DFT results

compound, symmetry, theory, adsorption energy of whole NH3 in RPBE [eV]
Ba1 Bi3 Sr1(101) surface, Pnna, RPBE, -0.59